compound  symmetry  case  theory  remark  result
spinel Si3N4  -  O-on-N substitution (O_{N}), in the growth that favours it most  r2SCAN with HSE06 band edges  -  formation energy E_f of the defect with charge +1 for a Fermi level at the top of the valence band -1.37 eV; formation energy E_f of the defect with charge -1 for a Fermi level at the top of the valence band 7.61 eV
tetragonal ordered CdSe0.5S0.5  P-4m2, #115  Se antisite on the Cd site (Se_{Cd}), in the growth that favours it most  r2SCAN+rVV10 with HSE06 band edges  further charges may be stable  formation energy E_f of the defect with charge +2 for a Fermi level at the top of the valence band 0.92 eV; formation energy E_f of the defect with charge +1 for a Fermi level at the top of the valence band 1.09 eV; formation energy E_f of the defect with charge 0 for a Fermi level at the top of the valence band 1.60 eV
Ba3(BO3)As  P63/mmc  Be on B's site, in the growth that favours it most  r2SCAN with HSE06 band edges  -  formation energy E_f of the defect with charge 0 for a Fermi level at the top of the valence band 1.08 eV; formation energy E_f of the defect with charge -1 for a Fermi level at the top of the valence band 1.13 eV
orthorhombic Ag2 Cd1 S2 Se2 Sn1  Fmm2, #42  Al-on-Sn substitution (Al_{Sn}), in the growth that favours it most  r2SCAN+rVV10 with HSE06 band edges  -  formation energy E_f of the defect with charge 0 for a Fermi level at the top of the valence band 1.06 eV; formation energy E_f of the defect with charge -1 for a Fermi level at the top of the valence band 1.11 eV
tetragonal Cu2 Mg1 O4  I41/a, #88  O vacancy (V_{O}), in equilibrium with the phases into which the crystal would decompose  r2SCAN with HSE06 band edges  further charges may be stable  formation energy E_f of the defect with charge +2 for a Fermi level at the top of the valence band -0.36 eV; formation energy E_f of the defect with charge +1 for a Fermi level at the top of the valence band 0.45 eV; formation energy E_f of the defect with charge 0 for a Fermi level at the top of the valence band 1.80 eV
monoclinic Ba3 In2 P4  C2/c, #15  C-on-P substitution (C_{P}), site 8f at 0.16 0.09 0.57, in the growth that favours it most  r2SCAN+rVV10 with HSE06 band edges  -  formation energy E_f of the defect with charge +3 for a Fermi level at the top of the valence band 3.06 eV; formation energy E_f of the defect with charge +2 for a Fermi level at the top of the valence band 3.04 eV; formation energy E_f of the defect with charge 0 for a Fermi level at the top of the valence band 3.32 eV; formation energy E_f of the defect with charge -1 for a Fermi level at the top of the valence band 3.87 eV
GaAlSb2  I-42d  Si on Ga's site, in the growth that favours it most  r2SCAN+rVV10 with HSE06 band edges  -  formation energy E_f of the defect with charge +1 for a Fermi level at the top of the valence band 0.22 eV; formation energy E_f of the defect with charge 0 for a Fermi level at the top of the valence band 1.61 eV; formation energy E_f of the defect with charge -1 for a Fermi level at the top of the valence band 2.68 eV; formation energy E_f of the defect with charge -2 for a Fermi level at the top of the valence band 4.65 eV
La3GaO6  Cmc21  Dy on La's site, site 8b at 0.19 0.39 0.04, in the growth that favours it most  r2SCAN with HSE06 band edges  further charges may be stable  formation energy E_f of the defect with charge +2 for a Fermi level at the top of the valence band -1.14 eV; formation energy E_f of the defect with charge +1 for a Fermi level at the top of the valence band -0.43 eV; formation energy E_f of the defect with charge 0 for a Fermi level at the top of the valence band 0.37 eV